formula; symmetry; functional; p-type doping limit above G0W0's valence-band top [eV]; n-type doping limit below G0W0's conduction-band bottom [eV]
BaZrN₂; No. 129; r²SCAN for the defects, against the other code's G0W0 band edges; 0.67; -1.05